Q: What does r²SCAN give for zirconium substitution for nickel at the NiGe(010)/Ge(001) interface (0.78×10¹⁴ atoms/cm²) (remark: another sort of site lies lower; the Fermi level reaches a band edge; an idealized interface; this method failed its lab check)?
A: The change in n-type Schottky barrier height (doped − undoped) is -0.01 eV.

Q: What does r²SCAN give for N-for-Ge/Si substitution at the Ti5Si3(0001)/Si0.5Ge0.5(111) heterointerface (0.63×10¹⁴ atoms/cm²) (remark: another sort of site lies lower; an idealized interface; this method failed its lab check)?
A: The change in n-type Schottky barrier height (doped − undoped) is -0.02 eV.

Q: What does HSE06 give for H as an interstitial at the interface of NiSi(100) on Si(111) (1.3×10¹⁴ per cm²) (remark: an idealized interface; the same calculation in r2SCAN failed its lab check)?
A: The change in n-type Schottky barrier height (doped − undoped) is 0.00 eV.